Simulation summary

According to HSE06, Ir3WO8 (Immm) has a unit cell volume (24 atoms) of 259.2 Å³. At the PBEsol level, AlInPt (No. 166) shows a volume of the unit cell (hexagonal axes) of 347.6 Å³ and a number of atoms in the cell of 18. According to rev-vdW-DF2, TeO2 (No. 41) has a cell volume (Z = 4) of 167.5 Å³. At the PBEsol level, WInLaO6 (No. 149) shows a cell volume V of 127.5 Å³, a number of atoms in the cell of 9 and a volume per atom of 14.17 Å³. At the HSE06 level, LiCsTeBr2Cl4 (No. 5) shows a unit cell volume (18 atoms) of 639.1 Å³ and a volume per atom of 35.50 Å³. According to PBE, SnTiSr2O6 (No. 87) has a cell volume (20 atoms) of 258.5 Å³. At the r2SCAN level, CuY2Ge6 (No. 38) shows a conventional cell volume (18 atoms) of 349.4 Å³. At the PBEsol level, Li2ClBr (I-42d) shows a cell volume V of 355.6 Å³ and a number of formula units Z of 4. According to HSE06, TaYSr2O6 (No. 87) has a cell volume V (20 atoms) of 281.8 Å³. At the TM level, PtCu (No. 129) shows a volume of the unit cell of 52.83 Å³ and a number of formula units Z of 2. According to r2SCAN, In3Cu2Sc (No. 191) has a unit cell volume of 118.7 Å³, a number of atoms in the cell of 6 and a volume per atom of 19.78 Å³. According to rev-vdW-DF2, AlScTe3 (No. 160) has a cell volume (hexagonal axes, 15 atoms) of 460.5 Å³. At the LDA level, CdPb2S2Se (No. 1) shows a volume of the conventional unit cell of 147.2 Å³, a number of formula units Z of 1 and a volume per atom of 24.54 Å³. At the PBE level, AlTi2N MAX phase shows a volume of the unit cell of 105.9 Å³ and a number of formula units Z of 2. According to r2SCAN+D3(BJ), SnS2 (No. 166) has a volume of the unit cell (hexagonal axes) of 620.5 Å³ and a number of atoms in the cell of 27. At the MACE-MPA-0 (machine-learned potential) level, Ni9FeHf2 (No. 123) shows a unit cell volume (Z = 1) of 148.7 Å³.